BaPdSi (barium palladium silicide) (No. 198); PBEsol; density of states within about 0.4 eV of the Fermi level 0.335 states/eV per atom
Ti$_{3}$RuCoCu intermetallic (No. 99); SCAN; density of states within about 0.4 eV of the Fermi level 0.840 states/eV per atom
Hf3TaN4 (Pmm2), neutral C interstitial, 32-atom cell; r2SCAN; density of states within about 0.4 eV of the Fermi level 0.273 states/eV per atom
HfTaNb$_{6}$ intermetallic (No. 38); r2SCAN; density of states within about 0.4 eV of the Fermi level 1.311 states/eV per atom
Ca3LaY4C16 (I4mm); r2SCAN; density of states within about 0.4 eV of the Fermi level 0.203 states/eV per atom; energy of mixing from LaYC4 and CaYC4 in the P4/nmm structure 2.393 meV/atom
YFeB (yttrium iron boride) (No. 129), neutral Y$_{\mathrm{Fe}}$, 24 atoms/cell; r2SCAN; density of states within about 0.4 eV of the Fermi level 0.642 states/eV per atom; spin polarisation near the Fermi level -15.69 %; net spin moment of the cell 10.67 μB; largest spin moment on one atom 2.117 μB
LiTaO$_{2}$ (lithium tantalum oxide) (No. 156), P3m1 ordering, 25% unlike pairs; AM05; density of states within about 0.4 eV of the Fermi level 0.307 states/eV per atom
Mg$_{4}$NiPdAl$_{2}$ intermetallic (No. 187), m/n superlattice, m = 1, n = 1; HSE06; density of states within about 0.4 eV of the Fermi level 0.279 states/eV per atom
LaYRu$_{2}$Si$_{2}$ (lanthanum yttrium ruthenium silicide) (No. 99), Zr$_{\mathrm{Y}}$, 1/4 substitution; PBEsol; density of states within about 0.4 eV of the Fermi level 0.659 states/eV per atom
Ca1 La4 Mg1 S1 Se5 (No. 6); r2SCAN; density of states within about 0.4 eV of the Fermi level 0.384 states/eV per atom; energy of mixing from CaMgLa4S6 and CaMgLa4Se6 in the P2/m structure 14.87 meV/atom
Ca$_{5}$Pd$_{2}$Ge (calcium palladium germanide) (No. 69), Cu$_{\mathrm{Pd}}$, 1/8 substitution; HSEsol; density of states within about 0.4 eV of the Fermi level 0.444 states/eV per atom
In$_{5}$Sn$_{2}$Bi$_{4}$ intermetallic (No. 10), neutral Bi$_{\mathrm{Sn}}$, 33 atoms/cell; r2SCAN; density of states within about 0.4 eV of the Fermi level 0.452 states/eV per atom
Sr$_{3}$Cr$_{2}$O$_{8}$ (strontium chromium oxide) (No. 166), +0.75% [0001] uniaxial strain; r2SCAN; density of states within about 0.4 eV of the Fermi level 0.380 states/eV per atom; spin polarisation near the Fermi level 100 %; largest spin moment on one atom 1.002 μB; energy relative to the unstrained cell 0.349 meV/atom; uniaxial stress, positive in tension 1.184 GPa
MnRu$_{7}$Si$_{4}$ (manganese ruthenium silicide) (No. 8), closely spaced dopants; PBEsol; density of states within about 0.4 eV of the Fermi level 0.788 states/eV per atom; spin polarisation near the Fermi level -1.16 %; net spin moment of the cell 4.088 μB; largest spin moment on one atom 2.311 μB
Co$_{2}$RhNi$_{2}$Al$_{5}$ intermetallic (No. 38); vdW-DF3-opt1; density of states within about 0.4 eV of the Fermi level 0.483 states/eV per atom
SnZr$_{3}$S$_{8}$ (tin zirconium sulfide) (No. 12); rVV10; density of states within about 0.4 eV of the Fermi level 0.124 states/eV per atom
Hf4 S1 Te1 (No. 187), P$\bar{6}$m2 ordering, 0% unlike pairs; PBEsol; density of states within about 0.4 eV of the Fermi level 0.427 states/eV per atom
Pd6AuCu2Sn3 (Pmmm), -2.25% biaxial strain in the (010) plane; optB88-vdW; density of states within about 0.4 eV of the Fermi level 0.455 states/eV per atom
MoPdS$_{4}$ (molybdenum palladium sulfide) (No. 14), cell parameters taken from MoPdSe$_{4}$; LAK; density of states within about 0.4 eV of the Fermi level 0.601 states/eV per atom
Au$_{6}$Sn$_{2}$Bi$_{3}$Sb (gold tin bismuth antimonide) (No. 38), -1.6% [001] uniaxial strain; PBEsol; density of states within about 0.4 eV of the Fermi level 0.448 states/eV per atom; energy relative to the unstrained cell 3.395 meV/atom; uniaxial stress, positive in tension -2.945 GPa
Mn$_{5}$Ni intermetallic (No. 194); LDA; density of states within about 0.4 eV of the Fermi level 1.475 states/eV per atom; spin polarisation near the Fermi level 14.30 %; largest spin moment on one atom 1.724 μB
Y$_{4}$Pd$_{3}$Ge (yttrium palladium germanide) (No. 25), neutral V$_{\mathrm{Ge}}$, 32 atoms/cell; r2SCAN; density of states within about 0.4 eV of the Fermi level 0.649 states/eV per atom
MnCo$_{2}$Zn intermetallic (No. 225); HSE03; density of states within about 0.4 eV of the Fermi level 0.380 states/eV per atom; spin polarisation near the Fermi level -28.56 %; largest spin moment on one atom 3.530 μB
Co$_{4}$NiAg intermetallic (No. 38); PBEsol; density of states within about 0.4 eV of the Fermi level 1.050 states/eV per atom; spin polarisation near the Fermi level -69.04 %; largest spin moment on one atom 1.691 μB